Formula	Symmetry	Theory	Result
VWC$_{2}$	Pmm2	optB88-vdW	unit cell volume (Z = 1) 39.92 Å³; volume per atom 9.980 Å³
PtCo$_{2}$Si$_{6}$	P-3m1	PBEsol	cell volume (Z = 1) 122.0 Å³
Y2MgIn2	P4/mbm	r²SCAN	unit cell volume (Z = 2) 268.8 Å³
Ba$_{3}$Sr$_{3}$Ta$_{2}$O$_{11}$	P1	HSE06	volume of the unit cell 321.5 Å³; number of formula units Z 1
HfTiTe3	P21/m	SOGGA	volume of the conventional unit cell (Z = 2) 245.1 Å³
Hf$_{3}$MoSe$_{5}$Te$_{3}$	P3m1	r2SCAN+rVV10	unit cell volume 309.5 Å³; number of formula units Z 1
Magnéli phase Ti$_{8}$O$_{15}$	-	r²SCAN	unit-cell volume 483.5 Å³; number of formula units Z 2
Ta$_{2}$Os	P-3m1	r²SCAN	cell volume (Z = 2) 98.63 Å³
Y2Sc3AlN6	Pmmm	PET-OMat-S (machine-learned potential)	volume of the unit cell 147.3 Å³; number of formula units Z 1
Sc$_{6}$Au$_{4}$AlIn	I4/mmm	AM05	unit cell volume (24 atoms) 463.8 Å³; volume per atom 19.32 Å³
VMoS$_{2}$Te$_{2}$	P-6m2	PBE+D3(BJ)	unit cell volume (Z = 1) 117.7 Å³
MnFePdNi	P4mm	revTPSS	unit cell volume 50.20 Å³; number of atoms in the cell 4